Computed values

With r2SCAN+U, we obtain for α-NaVO2 a conventional cell volume (hexagonal axes) of 125.4 Å³ and a number of formula units Z of 3.
Calculations on Al4AsSbBi2 (space group P2/m) with LDA yield a cell volume V of 180.2 Å³ and a number of atoms in the cell of 8.
With r2SCAN, we obtain for Ti4AlGeSi6 (space group P-1, triclinic) a volume of the unit cell of 347.8 Å³ and a number of atoms in the cell of 24.
Calculations on Gd3In5O12 (space group P-3m1) with r2SCAN yield a volume of the unit cell of 284.8 Å³ and a number of atoms in the cell of 20.
Calculations on K4ZnAsP (space group R3m, rhombohedral) with PET-OMat-S (machine-learned potential) yield a conventional cell volume (hexagonal axes, 21 atoms) of 761.2 Å³.
Calculations on Cu2ZnSnO4 (space group P-3m1, trigonal) with LDA yield a volume of the unit cell of 101.0 Å³ and a number of atoms in the cell of 8.
With HSE06, we obtain for BaSr3Ti4O12 (space group P4/mmm, tetragonal) a volume of the unit cell (20 atoms) of 240.2 Å³.
With r2SCAN, we obtain for Nb3TaMo4 (space group P4/mmm, tetragonal) a volume of the conventional unit cell of 133.4 Å³ and a number of formula units Z of 1.
Calculations on WNi9Sn2 (space group P4/mmm) with r2SCAN yield a unit cell volume (Z = 1) of 147.0 Å³ and a volume per atom of 12.25 Å³.
With r2SCAN, we obtain for Ca3HfNb3N8 (space group R-3m) a volume of the unit cell (hexagonal axes, Z = 3) of 580.5 Å³.
Calculations on BaSrYTaO6 (space group Pc, monoclinic) with r2SCAN yield a unit cell volume of 292.4 Å³ and a number of formula units Z of 2.
With TPSS, we obtain for FeB (space group Cmcm, orthorhombic) (remark: doubtful) a unit cell volume (Z = 4) of 63.12 Å³.
Calculations on Ba2Mg(PO4)2 (space group P21/c, monoclinic) with r2SCAN yield a conventional cell volume of 761.8 Å³, a number of atoms in the cell of 52 and a volume per atom of 14.65 Å³.
With HSE06, we obtain for Sc3Ag3VSe8 (space group R-3m, rhombohedral) (remark: doubtful) a unit-cell volume (hexagonal axes) of 1025 Å³, a number of atoms in the cell of 45 and a volume per atom of 22.79 Å³.
With PBE+D3(BJ), we obtain for Sb2Se3 (space group Pnma, orthorhombic) a unit-cell volume of 525.5 Å³ and a number of formula units Z of 4.
With HISS, we obtain for MgCuInTeS2 (space group Cm, monoclinic) a unit cell volume (Z = 2) of 294.9 Å³.
With r2SCAN, we obtain for Pt2SnGe (space group P-6m2, hexagonal) a cell volume V (4 atoms) of 75.20 Å³.
Calculations on Tl2FeSnTe4 (space group I-42m) with MACE-MPA-0 (machine-learned potential) yield a conventional cell volume (16 atoms) of 540.9 Å³.
With r2SCAN+rVV10, we obtain for GaGeAsSe (space group R3m, rhombohedral) a cell volume V (hexagonal axes, 12 atoms) of 293.5 Å³.
Calculations on Sc2PdAg (space group P4/mmm, tetragonal) with MACE-MPA-0 (machine-learned potential) yield a unit-cell volume (4 atoms) of 77.18 Å³ and a volume per atom of 19.30 Å³.
Calculations on TiO(SO4)·H2O (space group P212121, orthorhombic) with r2SCAN+rVV10 yield a unit cell volume (Z = 4) of 420.4 Å³.
With PET-OMat-S (machine-learned potential), we obtain for La2PtO4 (space group I4/mmm) a cell volume of 216.0 Å³ and a number of formula units Z of 2.
With PBE, we obtain for AlP (space group Pa-3) a unit-cell volume (16 atoms) of 306.4 Å³.
Calculations on CsPdO6I (space group P312, trigonal) with r2SCAN yield a cell volume V of 158.2 Å³ and a number of formula units Z of 1.
Calculations on Pt16Si15As (space group Pm, monoclinic) with r2SCAN yield a unit cell volume (Z = 1) of 488.0 Å³.
With MACE-MPA-0 (machine-learned potential), we obtain for WO3 (space group P4/nmm, tetragonal) a volume of the unit cell of 115.7 Å³ and a number of atoms in the cell of 8.
With PBEsol, we obtain for CSi7 (space group P-4m2) a volume of the conventional unit cell (8 atoms) of 138.5 Å³.
With r2SCAN, we obtain for Ba8InSn2 (space group C2/m) a volume of the unit cell of 1039 Å³, a number of atoms in the cell of 22 and a volume per atom of 47.23 Å³.
Calculations on BaCaBiSbO6 (space group R3, rhombohedral) with mBEEF yield a unit cell volume (hexagonal axes, Z = 3) of 452.4 Å³ and a volume per atom of 15.08 Å³.
Calculations on Eu3CoO4 (space group Pm-3m) with MACE-MPA-0 (machine-learned potential) yield a volume of the conventional unit cell (Z = 1) of 119.6 Å³.
Calculations on CaMg5Pd (space group Cmcm, orthorhombic) with r2SCAN yield a unit cell volume (28 atoms) of 636.2 Å³.
With r2SCAN, we obtain for Zr5Au3S (space group P63/mcm, hexagonal) a cell volume (Z = 2) of 351.9 Å³.